Computed values

- inverse Heusler Fe$_2$CoSi (F$\bar{4}$3m): vdW-DF-cx total magnetization per formula unit 4.90 Bohr magnetons
- IrNi$_6$Cu$_5$ (Immm): DFT-r2SCAN (remark: another spin order may be lower) total magnetization per formula unit 3.51 Bohr magnetons
- TiMn$_2$Rh (P4mm): DFT-r2SCAN (remark: the magnetic order is undecided) total magnetization per formula unit 0.00 Bohr magnetons
- Ca2Zr3Ge4 (P21/c): DFT-PBEsol total magnetization per formula unit 0.00 Bohr magnetons
- TlFe$_3$F$_9$ (Amm2): r²SCAN+U total magnetization per formula unit 0.00 Bohr magnetons
- Li$_4$MgSb (P6/mmm): DFT-PBEsol total magnetization per formula unit 0.00 Bohr magnetons
- TaVPd4 (C2/m): DFT-r2SCAN total magnetization per formula unit 0.00 Bohr magnetons
- Ag$_8$PtIn$_7$Te$_8$Se$_8$ (P1): r²SCAN+rVV10 total magnetization per formula unit 0.00 Bohr magnetons
- Tl$_2$MoO$_6$ (I4$_1$/acd): DFT-r2SCAN total magnetization per formula unit 0.00 Bohr magnetons
- ilmenite-type ZnSnO3 (R-3): DFT-r2SCAN total magnetization per formula unit 0.00 Bohr magnetons
- Fe$_2$ZnGa (I4/mmm): HISS total magnetization per formula unit 0.00 Bohr magnetons
- NbPTe$_3$Se (P2): r²SCAN+rVV10 total magnetization per formula unit 0.00 Bohr magnetons
- LiCa$_2$Ga$_2$N$_2$H (I4/mmm): DFT-r2SCAN total magnetization per formula unit 0.00 Bohr magnetons
- Sr$_4$Fe$_2$Ru$_2$O$_{11}$ (I4/mmm): r²SCAN+U total magnetization per formula unit 0.00 Bohr magnetons
- LiMnO2 (P21/c): r²SCANh total magnetization per formula unit 0.00 Bohr magnetons
- TiMnRh$_2$ (Pmmm): DFT-r2SCAN total magnetization per formula unit 0.00 Bohr magnetons
- Sr$_3$Ta$_4$O$_{12}$ (Im$\bar{3}$): DFT-r2SCAN total magnetization per formula unit 0.00 Bohr magnetons
- Li$_2$Mn$_2$OS$_2$ (I4/mmm): r²SCAN+rVV10 total magnetization per formula unit 0.00 Bohr magnetons
- ScTi$_2$Ga$_4$ (I4/mmm): DFT-r2SCAN total magnetization per formula unit 0.00 Bohr magnetons
- Na4TiS4 (I-42m): r²SCANh total magnetization per formula unit 0.00 Bohr magnetons
- lanthanum gadolinium oxide (LaGdO$_3$) (P3m1): PW91 (remark: other calculations of this phase find no net moment) total magnetization per formula unit 7.0 Bohr magnetons
- SrCuGe$_3$ (I4mm): DFT-r2SCAN total magnetization per formula unit 0.00 Bohr magnetons
- Zn$_2$Al$_7$Zr$_{21}$N$_{33}$ (Cm): DFT-r2SCAN total magnetization per formula unit 0.00 Bohr magnetons
- Co$_5$Al$_4$Si (P4/mmm): DFT-HSE06 total magnetization per formula unit 2.54 Bohr magnetons
- Zr$_2$S (P6$_3$/mmc): DFT-r2SCAN total magnetization per formula unit 0.00 Bohr magnetons
- C15 HfZn$_2$ (Fd$\bar{3}$m): DFT-PBE total magnetization per formula unit 0.76 Bohr magnetons
- KNi$_2$Ge$_2$ (I4/mmm): DFT-r2SCAN total magnetization per formula unit 0.00 Bohr magnetons
- BaLa$_2$MnO$_6$ (C2/m): r²SCAN+U (remark: the magnetic order is undecided) total magnetization per formula unit 3.0 Bohr magnetons
- cadmium thiogallate (CdGa$_2$S$_4$) (P$\bar{4}$2m): HSEsol total magnetization per formula unit 0.00 Bohr magnetons
- Mg$_2$Ni$_3$P (R$\bar{3}$m): DFT-r2SCAN total magnetization per formula unit 0.00 Bohr magnetons
- Mg$_4$CdFe$_3$P$_{16}$O$_{48}$ (P$\bar{1}$): r²SCAN+U (remark: the magnetic order is undecided) total magnetization per formula unit 4.00 Bohr magnetons
- Na$_4$F (R$\bar{3}$m): DFT-r2SCAN total magnetization per formula unit 0.00 Bohr magnetons